Simulation summary

| formula | symmetry | theory | formation energy [eV per atom] |
|---|---|---|---|
| orthorhombic ZrSe (zirconium selenide) | Cmcm, orthorhombic | r²SCAN | -1.46 |